Calculated properties

Compound	Symmetry	Case	Functional	Result
La4Ge2N	#11	-	r²SCAN	energy above hull 50 meV/atom; cohesive energy 5.08 eV/atom; states at Fermi level 0.18 per eV per atom; unenhanced Sommerfeld coefficient 3.01 mJ/(mol K²); density 5.80 g/cm³
NiBi2	C2/m	+2.4% uniaxial strain along [001]	PBEsol+DMFT	electronic heat capacity coefficient γ 3.726 mJ/(mol K²)